| crystal | symmetry | case | method | remark | result |
|---|---|---|---|---|---|
| BaPdS₂O₈ | #12 | N on the O site (N_O), crystallographic position 8j, x/a = 0.0, y/b = 0.26, z/c = 0.31 | r2SCAN with HSE06 band edges | - | zero-phonon line (ZPL) for hole capture at q = -1 2.51 eV; reorganisation energy λ for hole capture by a centre of charge -1 0.84 eV; average phonon energy for hole capture in charge state -1 88 meV; lower bound on the Huang–Rhys factor S for hole capture in charge state -1 9.6; classical barrier ΔEb for non-radiative hole capture in the -1 charge state 0.83 eV; emission maximum assuming radiative hole capture by a center of charge -1 1.67 eV |
| YRbO₂ | #166 | Rb-on-Y antisite defect (Rb_Y) | r2SCAN with HSE06 band edges | further charges may be stable | ZPL of the conduction-band-to-defect transition (initial charge state -1) 3.45 eV; Franck–Condon shift for electron capture at charge -1 1.00 eV; mean phonon energy Eph for capture of an electron by the -1 charge state 38 meV; lower bound on the electron–phonon coupling strength (Huang–Rhys S) for electron capture at defect charge -1 26.2; classical barrier for nonradiative electron capture in the -1 charge state 1.49 eV; peak emission energy Eem for electron capture at charge -1 (if radiative) 2.45 eV |
| rhombohedral lithium niobate | #161 | Li self-interstitial (Liᵢ) | HSE06 | further charges may be stable | zero-phonon line (ZPL) for hole capture at q = 0 4.42 eV; reorganisation energy λ for hole capture by a centre of charge 0 0.65 eV; average phonon energy for hole capture in charge state 0 86 meV; lower bound on the Huang–Rhys factor S for hole capture in charge state 0 7.5; classical barrier ΔEb for non-radiative hole capture in the 0 charge state 5.51 eV; emission maximum assuming radiative hole capture by a center of charge 0 3.78 eV |
| LiZn(CO₃)(OH) | #31 | vacant Li site (Va_Li) | r2SCAN with HSE06 band edges | further charges may be stable | ZPL of the conduction-band-to-defect transition (initial charge state 0) 4.01 eV; Franck–Condon shift for electron capture at charge 0 1.33 eV; mean phonon energy Eph for capture of an electron by the 0 charge state 102 meV; lower bound on the electron–phonon coupling strength (Huang–Rhys S) for electron capture at defect charge 0 13.1; classical barrier for nonradiative electron capture in the 0 charge state 1.35 eV; peak emission energy Eem for electron capture at charge 0 (if radiative) 2.68 eV |
| indium gallium zinc oxide | #160 | vanadium on the Zn site | r2SCAN with HSE06 band edges | further charges may be stable | zero-phonon line (ZPL) for hole capture at q = +2 1.84 eV; reorganisation energy λ for hole capture by a centre of charge +2 1.08 eV; average phonon energy for hole capture in charge state +2 66 meV; lower bound on the Huang–Rhys factor S for hole capture in charge state +2 16.4 |
| monoclinic HfO2 | P21/c | N on O's site, site 4e at 0.43 0.17 0.66 | r2SCAN with HSE06 band edges | - | ZPL of the conduction-band-to-defect transition (initial charge state 0) 3.59 eV |
| zinc cyanamide | #122 | Li on the Zn site (Li_Zn) | DD-RSH-CAM | further charges may be stable | ZPL of the conduction-band-to-defect transition (initial charge state 0) 4.79 eV; Franck–Condon shift for electron capture at charge 0 1.02 eV; mean phonon energy Eph for capture of an electron by the 0 charge state 44 meV; lower bound on the electron–phonon coupling strength (Huang–Rhys S) for electron capture at defect charge 0 23.3; classical barrier for nonradiative electron capture in the 0 charge state 3.51 eV; peak emission energy Eem for electron capture at charge 0 (if radiative) 3.78 eV |
| OsSbSe | #14 | I on the Se site (I_Se) | r2SCAN with HSE06 band edges | - | zero-phonon line (ZPL) for hole capture at q = 0 1.25 eV; reorganisation energy λ for hole capture by a centre of charge 0 0.23 eV; average phonon energy for hole capture in charge state 0 22 meV; lower bound on the Huang–Rhys factor S for hole capture in charge state 0 10.3; classical barrier ΔEb for non-radiative hole capture in the 0 charge state 1.11 eV; emission maximum assuming radiative hole capture by a center of charge 0 1.02 eV |
| ordered SrSe₀.₂S₀.₈ | #12 | Cr on the Sr site (Cr_Sr), 4i Wyckoff site with reduced coordinates (0.2, 0, 0.8) | r2SCAN+rVV10 with HSE06 band edges | - | ZPL of the conduction-band-to-defect transition (initial charge state +1) 1.72 eV; mean phonon energy Eph for capture of an electron by the +1 charge state 23 meV |
| Rh₂HgSe₄ | #227 | vacant Hg site (Va_Hg) | r2SCAN with HSE06 band edges | further charges may be stable | zero-phonon line (ZPL) for hole capture at q = -2 0.60 eV; reorganisation energy λ for hole capture by a centre of charge -2 0.05 eV; emission maximum assuming radiative hole capture by a center of charge -2 0.55 eV; free-to-bound emission linewidth at room temperature (hole capture in charge state -2) 0.12 eV |
| TiSe₂O₆ | #14 | F on the O site (F_O), atomic position 4e: 0.1, 0.05, 0.75 | r2SCAN with HSE06 band edges | - | zero-phonon line (ZPL) for hole capture at q = 0 2.83 eV; reorganisation energy λ for hole capture by a centre of charge 0 1.49 eV; average phonon energy for hole capture in charge state 0 50 meV; classical barrier ΔEb for non-radiative hole capture in the 0 charge state 0.30 eV; emission maximum assuming radiative hole capture by a center of charge 0 1.34 eV; free-to-bound emission linewidth at room temperature (hole capture in charge state 0) 0.74 eV |
| BaMgF4 | Cmc21 | interstitial Mg | r2SCAN with HSE06 band edges | further charges may be stable | zero-phonon line (ZPL) for hole capture at q = +1 7.95 eV; reorganisation energy λ for hole capture by a centre of charge +1 2.43 eV; average phonon energy for hole capture in charge state +1 37 meV; lower bound on the Huang–Rhys factor S for hole capture in charge state +1 65.2; classical barrier ΔEb for non-radiative hole capture in the +1 charge state 3.14 eV; emission maximum assuming radiative hole capture by a center of charge +1 5.52 eV |
| ZrO2 | P42/nmc | As on O's site | r2SCAN with HSE06 band edges | further charges may be stable | zero-phonon line (ZPL) for hole capture at q = -1 3.17 eV; average phonon energy for hole capture in charge state -1 52 meV; emission maximum assuming radiative hole capture by a center of charge -1 2.19 eV; free-to-bound emission linewidth at room temperature (hole capture in charge state -1) 0.61 eV |
| stibnite antimony trisulfide | #62 | Sb-on-S antisite defect (Sb_S), 4c site (0.38, 0.25, 0.56) | r2SCAN+rVV10 with HSE06 band edges | - | ZPL of the conduction-band-to-defect transition (initial charge state 0) 0.99 eV; Franck–Condon shift for electron capture at charge 0 0.39 eV; mean phonon energy Eph for capture of an electron by the 0 charge state 21 meV; lower bound on the electron–phonon coupling strength (Huang–Rhys S) for electron capture at defect charge 0 18.6; classical barrier for nonradiative electron capture in the 0 charge state 0.23 eV; peak emission energy Eem for electron capture at charge 0 (if radiative) 0.60 eV |
| Rh2O3(II)-type gallium oxide | - | C on the O site (C_O), Wyckoff 8d, x = 0.15, y = 0.39, z = 0.4 | r2SCAN with HSE06 band edges | further charges may be stable | zero-phonon line (ZPL) for hole capture at q = 0 2.69 eV; reorganisation energy λ for hole capture by a centre of charge 0 1.11 eV; average phonon energy for hole capture in charge state 0 61 meV; lower bound on the Huang–Rhys factor S for hole capture in charge state 0 18.2; classical barrier ΔEb for non-radiative hole capture in the 0 charge state 0.57 eV; emission maximum assuming radiative hole capture by a center of charge 0 1.58 eV |
| lithium hexafluorohafnate | #162 | Li self-interstitial (Liᵢ) | r2SCAN with HSE06 band edges | - | zero-phonon line (ZPL) for hole capture at q = 0 9.02 eV; reorganisation energy λ for hole capture by a centre of charge 0 0.97 eV; average phonon energy for hole capture in charge state 0 66 meV; lower bound on the Huang–Rhys factor S for hole capture in charge state 0 14.7; classical barrier ΔEb for non-radiative hole capture in the 0 charge state 16.67 eV; emission maximum assuming radiative hole capture by a center of charge 0 8.04 eV |